Computed values

We ran HSE06 on C18H22Br4Hg2S2 in P-1, no. 2 and found that its theoretical band gap E_g is 3.9 eV.
We ran r2SCAN on PdFrAtO6 in P312, no. 149 and found that its theoretical band gap E_g is 1.6 eV.
We ran rVV10 on CdI2-type tin diselenide (+2.25% uniaxial strain along [1-100], other dimensions held) (remark: doubtful: the gap is so narrow that the bands may be crossed or inverted) and found that its theoretical band gap E_g is 0.0 eV. Experiment gives unstrained SnSe2 (P-3m1) a band gap of 1.02 eV.
When barium sulfate in P42/mcm, no. 132 is calculated with r2SCAN, the theoretical band gap E_g is 5.1 eV.
When In2Ti6P in P-62m, no. 189 is calculated with HSE06, the theoretical band gap E_g is 0.0 eV.
We ran DD-RSH-CAM on PdRb2S2 in Cmc21, no. 36 and found that its theoretical band gap E_g is 3.1 eV.
When nickel pyroarsenate in P1, no. 1 is calculated with HSE06, the theoretical band gap E_g is 4.3 eV.
We ran HSE06 on BiPtAlO6 in P-31c and found that its theoretical band gap E_g is 0.6 eV.
When Pa3As4 in I-43d, no. 220 is calculated with r2SCAN, the theoretical band gap E_g is 0.0 eV.
We ran HSE06 on VPtO4 in I41md (remark: not the ground state) and found that its theoretical band gap E_g is 2.2 eV.
When AuPtLaAg in R3m, no. 160 is calculated with r2SCAN, the theoretical band gap E_g is 0.0 eV.
When Ca2NiCoN2 in P42/mnm is calculated with HSE06, the theoretical band gap E_g is 0.8 eV.